Calculated properties

r2SCAN+rVV10 run on C18H12N4 [#2] finished: minimum carbon–hydrogen bond distance d_min = 1.08 Å, minimum carbon–nitrogen bond distance d_min = 1.16 Å, shortest C–C bond length = 1.38 Å
r2SCAN run on Ce2AlGe6 [C2/m] finished: shortest Ge–Ge bond length = 2.48 Å, minimum aluminum–germanium bond distance d_min = 2.53 Å, minimum cerium–germanium bond distance d_min = 3.13 Å
r2SCAN run on K2EuBe2F8 (potassium europium beryllium fluoride) [#166] finished: minimum beryllium–fluorine bond distance d_min = 1.54 Å, minimum europium–fluorine bond distance d_min = 2.53 Å, minimum potassium–fluorine bond distance d_min = 2.57 Å
r2SCAN+U run on Cu7Mn11O24 (copper manganese oxide) [#12] finished: minimum manganese–oxygen bond distance d_min = 1.89 Å, minimum copper–oxygen bond distance d_min = 1.99 Å
r2SCAN run on monoclinic BaMo2TeO9 finished: minimum molybdenum–oxygen bond distance d_min = 1.72 Å, minimum tellurium–oxygen bond distance d_min = 1.87 Å, minimum barium–oxygen bond distance d_min = 2.73 Å
r2SCAN run on NiIrB (nickel iridium boride) [#43] finished: minimum iridium–boron bond distance d_min = 2.04 Å, minimum nickel–boron bond distance d_min = 2.07 Å
r2SCAN run on YMnPd6 [P4/mmm] finished: minimum manganese–palladium bond distance d_min = 2.75 Å, shortest Pd–Pd bond length = 2.75 Å, minimum yttrium–palladium bond distance d_min = 2.84 Å
r2SCAN run on intermetallic Gd2Pd2Cd [#127] finished: shortest Pd–Pd bond length = 2.79 Å, minimum gadolinium–palladium bond distance d_min = 2.87 Å, minimum palladium–cadmium bond distance d_min = 3.02 Å
r2SCAN run on Rb2Zn3PtF12 [R-3m] finished: minimum platinum–fluorine bond distance d_min = 1.94 Å, minimum zinc–fluorine bond distance d_min = 1.96 Å, minimum rubidium–fluorine bond distance d_min = 2.92 Å
r2SCAN run on ScRuAuZn [Pmmm] finished: minimum gold–zinc bond distance d_min = 2.71 Å, minimum scandium–ruthenium bond distance d_min = 2.71 Å
r2SCAN+rVV10 run on Ca6As2PBr3 [#12] finished: minimum calcium–phosphorus bond distance d_min = 2.83 Å, minimum calcium–arsenic bond distance d_min = 2.87 Å, minimum calcium–bromine bond distance d_min = 3.17 Å
r2SCAN run on LiVOF4 [#14] finished: minimum vanadium–oxygen bond distance d_min = 1.57 Å, minimum vanadium–fluorine bond distance d_min = 1.78 Å, minimum lithium–fluorine bond distance d_min = 1.96 Å